{"compound": "tetragonal La2MnIr4As3", "space_group": "P-4m2", "method": "DFT (PBEsol)", "remark": "not the ground state", "unit cell volume [Å³]": 179.0, "number of formula units Z": 1}
{"compound": "orthorhombic BaMg2InGa", "space_group": "Fmm2", "method": "DFT (r2SCAN)", "unit-cell volume (Z = 4) [Å³]": 556.5, "volume per atom [Å³]": 27.83}
{"compound": "monoclinic KMnP4O12", "space_group": "C2/m", "method": "r2SCAN+U", "cell volume (Z = 4) [Å³]": 1053}
{"compound": "tetragonal Cu7Al", "space_group": "I4/mmm", "method": "PET-OMAD-S (machine-learned potential)", "volume of the unit cell [Å³]": 186.5, "number of formula units Z": 2}
{"compound": "TiO2", "space_group": "P42/nmc", "method": "WC", "unit cell volume (Z = 2) [Å³]": 58.15}
{"compound": "orthorhombic KV2O4(IO3)3", "space_group": "Ima2", "method": "BLYP", "unit cell volume [Å³]": 1332, "number of formula units Z": 4}
{"compound": "orthorhombic Y6Co2Cu", "space_group": "Immm", "method": "DFT (r2SCAN)", "unit-cell volume (36 atoms) [Å³]": 874.4}
{"compound": "KNa3", "space_group": "Fm-3m", "method": "DFT (PBEsol)", "cell volume V [Å³]": 692.2, "number of atoms in the cell": 16}
{"compound": "WGe2", "space_group": "Pnma", "method": "SCAN", "conventional cell volume (12 atoms) [Å³]": 185.3}
{"compound": "rhombohedral CdInSbSe", "space_group": "R3m", "method": "PET-OMAD-S (machine-learned potential)", "conventional cell volume (hexagonal axes) [Å³]": 378.2, "number of atoms in the cell": 12}
{"compound": "PdPtSi", "space_group": "P63mc", "method": "DFT (PBEsol)", "cell volume V [Å³]": 88.82, "number of formula units Z": 2, "volume per atom [Å³]": 14.80}
{"compound": "HfTi2MoN2", "space_group": "C2", "method": "DFT (r2SCAN)", "unit cell volume (Z = 2) [Å³]": 157.3}
{"compound": "WMo3S7Te", "space_group": "P3m1", "method": "r2SCAN+D3(BJ)", "conventional cell volume [Å³]": 224.7, "number of atoms in the cell": 12}
{"compound": "MgAl2SiN4", "space_group": "Pmn21", "method": "DFT (r2SCAN)", "unit cell volume (16 atoms) [Å³]": 168.0}
{"compound": "rhombohedral NiTi4V7O28", "space_group": "R3", "method": "HSEsol", "cell volume (hexagonal axes) [Å³]": 1855, "number of atoms in the cell": 120}
{"compound": "KNaCoO3", "space_group": "P21", "method": "r2SCAN+rVV10", "conventional cell volume [Å³]": 188.5, "number of atoms in the cell": 12}